DFT results

With HISS, we obtain for ordered In0.5Ga2.5BSb4 (R3m) (uniaxial [11-20] strain of -1%) a mean atomic volume of 26.2 Å^3/atom.
With r²SCAN+rVV10, we obtain for Ag2InScSe4 (I-4) an rms vibrational amplitude of silver along a single axis at T = 298 K of 0.240 Å, an rms vibrational amplitude of scandium along a single axis at T = 298 K of 0.146 Å, an rms vibrational amplitude of indium along a single axis at T = 298 K of 0.156 Å and an rms vibrational amplitude of selenium along a single axis at T = 298 K of 0.171 Å.
With r2SCAN, we obtain for a random alloy of Cu2HgGe0.867Sn0.133S4 (I-42m) a formation energy per atom of -0.38 eV/atom.
Calculations on ordered Ba0.5Sr0.5As2 (Pm) (T = 600 K) with r²SCAN+rVV10 yield a median vg of heat-carrying phonons along the direction of lowest κ of 1.3 km/s and a median lifetime of heat-carrying phonons along the direction of lowest thermal conductivity of 6.0 ps.
With r2SCAN, we obtain for SiTi3 (Cmcm) a net spin moment of 0.00 μB per atom.
With HSE12s, we obtain for Ca8Co (Fm-3m) (uniaxial [110] strain of +0.75%) a strain-induced change in total energy of 0.222 meV/atom and a uniaxial stress (tension positive) of 0.223 GPa.
With r2SCAN, we obtain for Cu3ScZn2 (P6_3/mmc) a wavelength of the reflectance dip of 460 nm and a reflectivity at the dip of 42 %.
Calculations on Ca2Pd6Sb3 (P-62m) with r2SCAN yield an ε1 at 633 nm of -0.18 and an ε2 at 633 nm of 19.
With r²SCAN + spin-orbit coupling, we obtain for CsCl-type CoFe a spin-only magnetisation of 2.46 T. In experiments on CoFe (Pm-3m), the saturation magnetisation is 2.433 T (wairauite).
Calculations on CeLiO12P4 (C2/c) with r²SCAN+U yield a K/μ of 1.69, a longitudinal sound velocity vL of 5.52 km/s, a speed of sound (transverse waves) of 3.18 km/s, an average sound speed v_avg of 3.53 km/s, a θD of 447 K and a lower limit of lattice thermal conductivity of 1.2 W m-1 K-1.
Calculations on GaNV3 (Cmcm) with PBEsol+DMFT at 600 K, paramagnetic yield a correlation-induced mass enhancement calculated with DMFT of 1.34, a γ_DMFT per f.u. of 13.6 mJ/(mol K²), an instantaneous local moment (DFT+DMFT) of 1.863 μ_B, a DMFT local moment m_loc on long timescales of 0.24 μ_B and a DMFT gap in the paramagnetic phase of 0.0 eV.
With HSE06+BSE, we obtain for As2SO2 (C2) (+4.5% biaxial strain in the (001) plane) a binding energy E_bind of the lowest momentum-direct exciton of 0.726 eV, a lowest dipole-allowed exciton energy of 3.138 eV and an index of refraction n at a wavelength of 589 nm accounting for electron-hole attraction of 2.404.
With HSE06, we obtain for P4RuSi4 (P1) a high-frequency relative permittivity of 12.5, a refractive index (RI) of 3.53, an optical birefringence of 0.090, a reflectance in the transparent region below the gap of 0.312 and an electronic dipole polarizability of 28.7 Å³ per formula unit.
With r2SCAN, we obtain for Ni3Pt3Sn2 (Pmmm) a bulk resistivity times mean free path along the axis where the product is largest of 57.6 ×10⁻¹⁶ Ω m².
With r²SCAN+rVV10 with HSE06 band edges, we obtain for cubic CsCl(110)/tetragonal AlInAs2(112) [zincblende (110)] an Ev(film) - Ev(substrate) of -3.93 eV and an Ec(film) - Ec(substrate) of 1.26 eV.
With r²SCAN+rVV10, we obtain for Ac4TeSeS4 (P21/m) a modulus of rigidity of 32 GPa and a Young's modulus of 83 GPa.
With HSE06, we obtain for a Mg-for-Ti substitution in anatase O2Ti (I4_1/amd) (remark: the host may rearrange around Mg_Ti(+1)) a trap level Et − Ev (+/0) of 0.79 eV and a trap depth Ec − Et (+/0) of 2.86 eV.
With r²SCAN with HSE06 band edges, we obtain for interstitial H in BaZnP2O7 (P-1) (in the growth that favours it most) a formation energy E_f of the defect with charge +1 for a Fermi level at the top of the valence band of -2.01 eV, a formation energy E_f of the defect with charge 0 for a Fermi level at the top of the valence band of 3.33 eV and a formation energy E_f of the defect with charge -1 for a Fermi level at the top of the valence band of 6.85 eV.
Calculations on I6InNa2Tl (R3) with r²SCAN+rVV10 yield a calculated Eg^dir (with SOC) of 1.80 eV.
Calculations on Ba4F10Rb (I4/mmm) with r2SCAN yield a net spin moment of 0.00 μB per atom.
Calculations on FH2Tl3 (Immm) (under an applied pressure of 1.5 GPa) with CHGNet 0.3.0 (machine-learned potential) yield a lowest q = 0 optical phonon frequency ν_opt (minus sign if imaginary) of -139.9 cm-1.
Calculations on COZr4 (P2/m) with r2SCAN yield a zirconium 4d density of states at the Fermi energy per eV per zirconium atom of 0.88, a carbon 2p density of states at the Fermi energy per eV per carbon atom of 0.16 and an oxygen 2p density of states at the Fermi energy per eV per oxygen atom of 0.088.
With r2SCAN, we obtain for La2Ir3PdAs4 (P-4m2) a plasma frequency ωp of 3.42 eV, a root-mean-square Fermi velocity of 4.30 ×10⁵ m/s, an interconnect figure of merit ρλ of 19.2 ×10⁻¹⁶ Ω m², a plasma frequency along the direction where it is lowest of 2.33 eV, a largest principal plasma frequency of 3.85 eV and a ρλ product along the best axis of 15.3 ×10⁻¹⁶ Ω m².
With r2SCAN, we obtain for pyrochlore Lu2O7Ti2 (Fd-3m) a net spin moment of 0.00 μB per atom.